Q: What does r2SCAN give for Mg$_{2}$Ag$_{4}$Au$_{3}$ (C2/m, #12)?
A: The shear modulus is 33.1 GPa, the Young's modulus is 90.0 GPa, the Poisson ratio is 0.36, the density is 11.4 g/cm³, the hydrostatic bulk modulus is 106 GPa and the universal anisotropy index is 1.3.

Q: What does r2SCAN give for ZrIr$_{6}$Zn$_{5}$ (Cmmm, #65)?
A: The permittivity at 633 nm (ε1) is 2.8 and the permittivity at 633 nm (ε2) is 16.

Task: estimate the r²SCAN with HSE06 band edges result for a N$_\text{O}$ center in YP$_{5}$O$_{14}$ (C2/c, #15) (site 8f at 0.24 0.24 0.64) (remark: further charges may be stable).
Answer: unpaired electrons (charge 0) 1 and unpaired electrons (charge -1) 0.00

Task: estimate the r²SCAN+rVV10 result for CsEuS$_{2}$ (R$\bar{3}$m, #166).
Answer: states at the Fermi level per eV per atom of its element (Eu 5d) 0.032, states at the Fermi level per eV per atom of its element (Eu 4f) 1.73 and states at the Fermi level per eV per atom of its element (S 3p) 0.40

Q: What does r²SCAN+rVV10 with HSE06 band edges give for an O$_\text{As}$ center in Zn$_{2}$Sn$_{2}$As$_{3}$P (C2, #5) (site 4c at 0.25 0.74 0.78, in the growth that favours it most) (remark: further charges may be stable)?
A: The formation energy with Fermi level in mid gap is 2.07 eV.

Q: What does r2SCAN give for Ca$_{4}$Ag$_{3}$Si (R$\bar{3}$m, #166)?
A: The states at the Fermi level is 0.44 per eV per atom.

Task: estimate the r2SCAN result for Cu2In3Al (R3m).
Answer: spin polarisation of the current, negative for the minority spin 0.00 %, lowest plasma frequency of any direction 7.54 eV, highest plasma frequency of any direction 7.89 eV, resistivity times mean free path 10.3 10⁻¹⁶ Ω m², resistivity times mean free path, along the best axis 10.1 10⁻¹⁶ Ω m² and resistivity times mean free path, along the worst axis 10.9 10⁻¹⁶ Ω m²

Task: estimate the r²SCAN+rVV10 result for YSc$_{3}$Te$_{2}$ (C2/m, #12).
Answer: mean Bader basin volume (Y) 17.6 Å³, mean Bader basin volume (Sc) 19.2 Å³ and mean Bader basin volume (Te) 37.7 Å³

Task: estimate the r²SCAN+U result for Mn$_{2}$(SO$_{4}$)(OH)$_{2}$ (C2/c, #15).
Answer: Neel temperature 38 K, mean field temperature 65 K, Curie Weiss temperature -77 K, magnon bandwidth 7.3 meV, fastest magnon speed 3.0 km/s and slowest magnon speed 1.2 km/s

Q: What does r²SCAN+rVV10 with HSE06 band edges give for a Hg$_\text{i}$ center in ordered Hg$_{0.25}$Cd$_{0.75}$Cl$_{2}$ (R$\bar{3}$m, #166) (remark: further charges may be stable)?
A: The emission width at 300 K (hole capture at charge +1) is 0.43 eV.

Q: What does HSE06 give for a V$_\text{Sb}$ center in AlSb (remark: further charges may be stable)?
A: The transition level above valence band (+1/-1) is 0.93 eV, the transition level below conduction band (+1/-1) is 0.84 eV, the transition level above valence band (-1/-3) is 1.09 eV and the transition level below conduction band (-1/-3) is 0.67 eV.

Task: estimate the PBEsol result for the (101) surface of LaTaO4 (I41/a) (4.9 Å film).
Answer: surface electron affinity 2.63 eV